First-principles data

| Compound | Theory | Volume of the unit cell [Å³] | Number of atoms in the cell | Volume per atom [Å³] |
|---|---|---|---|---|
| fluorite-type SiO2 | PBEsol | 93.40 | 12 | 7.783 |